DFT results

When NiF3 [R-3, no. 148] is calculated with HSE12, the M_tot per f.u. is 1.0 Bohr magnetons.
When Y7ZnS5 [Cmcm, no. 63] is calculated with r²SCAN, the M_tot per f.u. is 0.00 Bohr magnetons.
When Sr2Ge2Si [P42/mcm, no. 132] is calculated with r²SCAN, the M_tot per f.u. is 0.00 Bohr magnetons.
When Y2ScAu2 [P4/mbm] is calculated with r²SCAN, the M_tot per f.u. is 1.44 Bohr magnetons.
We ran r2SCAN+rVV10 on BaMoO3(SeO3) [P21/c, no. 14] and found that its M_tot per f.u. is 0.00 Bohr magnetons.
We ran GGA-PBE on AgTaSiO5 [C2/c, no. 15] and found that its M_tot per f.u. is 0.00 Bohr magnetons.
We ran HSE on Mn2Co3Au3 [Pmmm, no. 47] (remark: doubtful: it relaxed to a cell whose proportions differ from the given one's by over 8%; another spin order may be lower) and found that its M_tot per f.u. is 14.61 Bohr magnetons.
When Fe3CoP2 [Amm2, no. 38] is calculated with r²SCAN, the M_tot per f.u. is 5.49 Bohr magnetons.
We ran r2SCAN+U on NiGeSbO6 [P-31c, no. 163] and found that its M_tot per f.u. is 0.00 Bohr magnetons.
When BaZnGeO4 [P63, no. 173] is calculated with r2SCAN+rVV10, the M_tot per f.u. is 0.00 Bohr magnetons.
When AgHgGaTe3 [C2221, no. 20] is calculated with HSE06+D3, the M_tot per f.u. is 0.00 Bohr magnetons.
We ran HSE on TlAuSe2 [P4/mbm, no. 127] and found that its M_tot per f.u. is 0.00 Bohr magnetons.